Computed values

Q: What does r²SCAN give for CuZnSe2 (Pmn21)?
A: The optical dielectric constant (real part, 633 nm) is -0.40 and the optical dielectric constant (imaginary part, 633 nm) is 1.6.

Task: estimate the r²SCAN result for CoGe₂IrMn₂Ti₂ (P4̄m2).
Answer: optical dielectric constant (real part, 633 nm) 31 and optical dielectric constant (imaginary part, 633 nm) 27

Task: estimate the r2SCAN+rVV10 result for CI₅Y₄ (C2/m).
Answer: optical dielectric constant (real part, 633 nm) 5.2 and optical dielectric constant (imaginary part, 633 nm) 5.0

Task: estimate the r²SCAN result for Mn₃Ti₅ (P4/mmm).
Answer: optical dielectric constant (real part, 633 nm) 7.1 and optical dielectric constant (imaginary part, 633 nm) 26

Task: estimate the r2SCAN+rVV10 result for AlCMg (R3̄m).
Answer: optical dielectric constant (real part, 633 nm) 2.8 and optical dielectric constant (imaginary part, 633 nm) 5.8

Task: estimate the r2SCAN+rVV10 result for Ag₃Sb₄ScSr₂ (P4̄m2).
Answer: optical dielectric constant (real part, 633 nm) 9.0 and optical dielectric constant (imaginary part, 633 nm) 11

Q: What does r²SCAN give for BaPdIn6 (P4/mmm)?
A: The optical dielectric constant (real part, 633 nm) is -2.8 and the optical dielectric constant (imaginary part, 633 nm) is 25.

Q: What does r²SCAN give for AlIn₃Mg₆ (P3̄m1)?
A: The optical dielectric constant (real part, 633 nm) is -32 and the optical dielectric constant (imaginary part, 633 nm) is 14.

Q: What does r²SCAN give for Ge₄ScTi (Amm2)?
A: The optical dielectric constant (real part, 633 nm) is 4.5 and the optical dielectric constant (imaginary part, 633 nm) is 25.

Q: What does r²SCAN give for Zr8O3N2 (C2/m)?
A: The optical dielectric constant (real part, 633 nm) is 4.8 and the optical dielectric constant (imaginary part, 633 nm) is 17.

Task: estimate the r²SCAN result for CNb₃Rh (Cmcm).
Answer: optical dielectric constant (real part, 633 nm) -1.3 and optical dielectric constant (imaginary part, 633 nm) 26

Q: What does r²SCAN give for Zr2P3S (P4mm)?
A: The optical dielectric constant (real part, 633 nm) is 12 and the optical dielectric constant (imaginary part, 633 nm) is 23.

Task: estimate the r2SCAN+rVV10 result for ZrTiBi4 (I422).
Answer: optical dielectric constant (real part, 633 nm) 9.1 and optical dielectric constant (imaginary part, 633 nm) 32

Task: estimate the r²SCAN result for N₂Sc₃Tl (P6₃/mmc).
Answer: optical dielectric constant (real part, 633 nm) -0.25 and optical dielectric constant (imaginary part, 633 nm) 15

Q: What does r²SCAN give for Al₄GaPt₃Sr₂ (P4̄m2)?
A: The optical dielectric constant (real part, 633 nm) is -14 and the optical dielectric constant (imaginary part, 633 nm) is 22.

Q: What does r²SCAN give for PrGa2Al2 (I4/mmm)?
A: The optical dielectric constant (real part, 633 nm) is -3.5 and the optical dielectric constant (imaginary part, 633 nm) is 26.

Q: What does r²SCAN give for Ba₂CaPdSr (P4/mmm)?
A: The optical dielectric constant (real part, 633 nm) is -6.4 and the optical dielectric constant (imaginary part, 633 nm) is 8.2.

Q: What does r²SCAN give for AlGa₉Mg₂ (P4/mmm)?
A: The optical dielectric constant (real part, 633 nm) is -54 and the optical dielectric constant (imaginary part, 633 nm) is 21.

Task: estimate the r²SCAN result for Sc8AsSe3S4 (R-3m).
Answer: optical dielectric constant (real part, 633 nm) -3.4 and optical dielectric constant (imaginary part, 633 nm) 4.7

Task: estimate the r²SCAN result for Al₂Hf₄In₅ (P2/m).
Answer: optical dielectric constant (real part, 633 nm) 6.0 and optical dielectric constant (imaginary part, 633 nm) 26

Q: What does r2SCAN+rVV10 give for Ba2ScMg2Bi4 (C2/m)?
A: The optical dielectric constant (real part, 633 nm) is 10 and the optical dielectric constant (imaginary part, 633 nm) is 11.

Task: estimate the r²SCAN result for Ag₄CaGa₂Mg (R3̄m).
Answer: optical dielectric constant (real part, 633 nm) -14 and optical dielectric constant (imaginary part, 633 nm) 14

Q: What does r²SCAN give for AlHfNi₄ (F4̄3m)?
A: The optical dielectric constant (real part, 633 nm) is -1.3 and the optical dielectric constant (imaginary part, 633 nm) is 19.

Q: What does r²SCAN give for Cr₄MnTa₅ (P4/mmm)?
A: The optical dielectric constant (real part, 633 nm) is 9.3 and the optical dielectric constant (imaginary part, 633 nm) is 23.

Task: estimate the r²SCAN result for AgAuCa (Imm2).
Answer: optical dielectric constant (real part, 633 nm) -11 and optical dielectric constant (imaginary part, 633 nm) 19

Task: estimate the r²SCAN result for Ba₂In₃Mg₄Sn (P4̄m2).
Answer: optical dielectric constant (real part, 633 nm) -1.1 and optical dielectric constant (imaginary part, 633 nm) 16

Task: estimate the r²SCAN result for HgLi₄ (I4/m).
Answer: optical dielectric constant (real part, 633 nm) -14 and optical dielectric constant (imaginary part, 633 nm) 5.0

Task: estimate the r²SCAN result for Cu₃NiY₃ (C2/m).
Answer: optical dielectric constant (real part, 633 nm) -8.3 and optical dielectric constant (imaginary part, 633 nm) 16

Q: What does r²SCAN give for GaMoRu₂ (P4/mmm)?
A: The optical dielectric constant (real part, 633 nm) is 7.8 and the optical dielectric constant (imaginary part, 633 nm) is 30.

Q: What does r²SCAN give for MgAu7 (I4/mmm)?
A: The optical dielectric constant (real part, 633 nm) is -14 and the optical dielectric constant (imaginary part, 633 nm) is 4.5.

Q: What does r²SCAN give for ScZrCoRu (F-43m)?
A: The optical dielectric constant (real part, 633 nm) is 9.7 and the optical dielectric constant (imaginary part, 633 nm) is 21.

Task: estimate the r2SCAN+rVV10 result for AsSnTe₂Y₄ (P2/m).
Answer: optical dielectric constant (real part, 633 nm) 6.5 and optical dielectric constant (imaginary part, 633 nm) 9.1